Computed values

PBEsol gives TaW (Cmm2) a unit-cell volume (12 atoms) of 198.4 Å³.
r2SCAN predicts that BaCaHgBi₂ (No. 36) has a unit-cell volume of 699.4 Å³ and a number of atoms in the cell of 20.
r2SCAN gives NbV3O10 (Pm) a unit-cell volume (Z = 1) of 201.0 Å³.
PET-OMat-S (machine-learned potential) predicts that Sn2Cd6Se6TeS (Imm2) has a unit-cell volume of 801.5 Å³ and a number of formula units Z of 2.
r2SCAN gives La₂ScPdGa (No. 65) a unit-cell volume (20 atoms) of 521.0 Å³ and a volume per atom of 26.05 Å³.
r2SCAN+rVV10 gives KAgCrO₄ (No. 63) a unit-cell volume (28 atoms) of 416.9 Å³.
r2SCAN gives SrThN₂ (No. 166) a unit-cell volume (hexagonal axes) of 219.5 Å³, a number of formula units Z of 3 and a volume per atom of 18.29 Å³.
HSE06+D3 predicts that SrBiO₂Br (No. 63) has a unit-cell volume of 400.2 Å³ and a number of atoms in the cell of 20.